First-principles data

With r²SCAN, we obtain for PuY2N3 [C2/m, #12] an energy above hull of 21 meV/atom, a cohesive energy of 6.12 eV/atom, a states at Fermi level of 0.46 per eV per atom, an unenhanced Sommerfeld coefficient of 6.48 mJ/(mol K²), a density of 8.66 g/cm³ and a formation energy with spin-orbit coupling of -1.829 eV/atom.
With r²SCAN, we obtain for FeCu<sub>2</sub>Al<sub>3</sub> [P4/mmm] an energy above hull of 5 meV/atom, a cohesive energy of 4.12 eV/atom, a states at Fermi level of 0.17 per eV per atom, an unenhanced Sommerfeld coefficient of 2.40 mJ/(mol K²) and a density of 5.86 g/cm³.
With r²SCAN, we obtain for TaCuIrPt metallic glass (atomic ratio Ta:Cu:Ir:Pt = 62:23:8:7) (remark: a learned potential made the glass; some cells are partly ordered) a vibrational entropy at 300 K of 4.67 k_B per atom and a zero-point energy of 25.0 meV/atom.
Calculations on Ca<sub>2</sub>P [Fm-3m] with r2SCAN+rVV10 yield an energy above hull of 56 meV/atom, a cohesive energy of 3.74 eV/atom, a states at Fermi level of 0.37 per eV per atom, an unenhanced Sommerfeld coefficient of 2.61 mJ/(mol K²) and a density of 2.36 g/cm³.
With r²SCAN, we obtain for Ba<sub>6</sub>Sr<sub>2</sub>RhPt [Fm-3m] an energy above hull of 58 meV/atom, a cohesive energy of 2.97 eV/atom, a states at Fermi level of 0.93 per eV per atom, an unenhanced Sommerfeld coefficient of 21.8 mJ/(mol K²), a density of 4.30 g/cm³ and a formation energy with spin-orbit coupling of -0.262 eV/atom.
Calculations on ZnZr<sub>4</sub>N<sub>3</sub> [P6<sub>3</sub>/mmc] with r2SCAN, harmonic, at constant volume yield a harmonic heat capacity at 298 K by r2SCAN of 165.6 J/(mol K).
Calculations on YAu<sub>2</sub>Zn<sub>9</sub> [I4<sub>1</sub>/amd] with r²SCAN yield an energy above hull of 0.0 meV/atom, a cohesive energy of 2.33 eV/atom, a states at Fermi level of 0.23 per eV per atom, an unenhanced Sommerfeld coefficient of 6.5 mJ/(mol K²), a density of 9.27 g/cm³ and a formation energy with spin-orbit coupling of -0.321 eV/atom.
With r2SCAN, quasi-harmonic to first order, at constant pressure, with the electrons' part, if any, we obtain for Rh<sub>3</sub>SnB [P4/mbm] a heat capacity at constant pressure at 300 K by r2SCAN of 113.0 J/(mol K).
Calculations on Ag<sub>3</sub>Ga<sub>8</sub>Al<sub>2</sub> [C2/m] with r²SCAN yield an energy above hull of 123 meV/atom, a cohesive energy of 2.86 eV/atom, a states at Fermi level of 0.32 per eV per atom, an unenhanced Sommerfeld coefficient of 9.6 mJ/(mol K²) and a density of 6.55 g/cm³.
With r²SCAN, we obtain for Sc3Ag2Zn4 [C2/m] an energy above hull of 47 meV/atom, a cohesive energy of 2.96 eV/atom, a states at Fermi level of 0.54 per eV per atom, an unenhanced Sommerfeld coefficient of 11.52 mJ/(mol K²) and a density of 6.35 g/cm³.
Calculations on RuCo<sub>2</sub>Ir<sub>2</sub>ZnGa<sub>2</sub> [P4mm] with PBEsol+DMFT yield an electronic heat capacity coefficient γ of 73.768 mJ/(mol K²).
With PET-OMAD-S (machine-learned potential), we obtain for AlB<sub>3</sub>P<sub>2</sub>Sb<sub>2</sub> [Cmm2] a lowest optical phonon at the zone centre (negative if imaginary) of 104.4 cm⁻¹, a mean linear thermal expansion coefficient at 300 K of 4.130 10⁻⁶/K, a mean Grüneisen parameter at 300 K of 0.656, a heat capacity at constant pressure at 300 K of 152.96 J/(mol K) and an entropy at 298.15 K of 155.04 J/(mol K).
With PBEsol+DMFT, we obtain for Co<sub>2</sub>NiAl [Fm-3m] an electronic heat capacity coefficient γ of 51.20 mJ/(mol K²).
Calculations on TiMo2Se2S4 [P3m1] with r2SCAN+rVV10 yield an energy above hull of 106 meV/atom, a cohesive energy of 4.84 eV/atom, a states at Fermi level of 0.05 per eV per atom, an unenhanced Sommerfeld coefficient of 0.99 mJ/(mol K²) and a density of 4.89 g/cm³.
Calculations on RbPdTl [P2<sub>1</sub>/m] with r²SCAN yield an energy above hull of 0.0 meV/atom, a cohesive energy of 2.52 eV/atom, a states at Fermi level of 0.28 per eV per atom, an unenhanced Sommerfeld coefficient of 1.98 mJ/(mol K²), a density of 6.75 g/cm³ and a formation energy with spin-orbit coupling of -0.231 eV/atom.
Calculations on Ga<sub>4</sub>PAs<sub>3</sub> [Pm] with GGA-PBEsol yield a lowest optical phonon at the zone centre (negative if imaginary) of 56.46 cm⁻¹, a mean linear thermal expansion coefficient at 300 K of 6.033 10⁻⁶/K, a mean Grüneisen parameter at 300 K of 0.762, a heat capacity at constant pressure at 300 K of 184.16 J/(mol K) and an entropy at 298.15 K of 249.28 J/(mol K).
With r²SCAN, we obtain for La<sub>2</sub>Co<sub>3</sub> [Cmce] an energy above hull of 21 meV/atom, a cohesive energy of 4.43 eV/atom, a states at Fermi level of 0.69 per eV per atom, an unenhanced Sommerfeld coefficient of 8.10 mJ/(mol K²) and a density of 7.56 g/cm³.
With a learned potential, harmonic, at constant volume, without any electrons' part, on a structure that the potential relaxed and DFT didn't, we obtain for TiCu<sub>5</sub> [P-62m] (element: Ti) a harmonic heat capacity at 298 K by a learned potential of 140.4 J/(mol K).
Calculations on CoPdNi [C2/m] with PBEsol+DMFT yield an electronic heat capacity coefficient γ of 87.33 mJ/(mol K²).
With r²SCAN, we obtain for SrRuIn4 [Pmma] an energy above hull of 70 meV/atom, a cohesive energy of 3.30 eV/atom, a states at Fermi level of 0.61 per eV per atom, an unenhanced Sommerfeld coefficient of 8.58 mJ/(mol K²) and a density of 7.36 g/cm³.
Calculations on VSn2S2Se4 [C2/m] (on the lattice of TaSn2S2Se4) with PBEsol+DMFT yield an electronic heat capacity coefficient γ of 36.180 mJ/(mol K²).
With PBEsol+DMFT, we obtain for LuY<sub>2</sub>Co<sub>9</sub> [R-3m] an electronic heat capacity coefficient γ of 93.67 mJ/(mol K²).
Calculations on HfCoPtZn [F-43m] with r²SCAN yield an energy above hull of 26 meV/atom, a cohesive energy of 5.21 eV/atom, a states at Fermi level of 0.28 per eV per atom, an unenhanced Sommerfeld coefficient of 2.60 mJ/(mol K²), a density of 13.68 g/cm³ and a formation energy with spin-orbit coupling of -0.653 eV/atom.
With PET-MAD, harmonic, on a structure that the potential relaxed and DFT didn't, we obtain for MgTaO [Cm] a ratio of the lowest phonon gap's upper edge to its lower (1 if there is no gap) by a learned potential of 1, a zero-point energy by a learned potential of 56.8 meV per atom and a vibrational entropy at 298 K by a learned potential of 67.5 J/(mol K).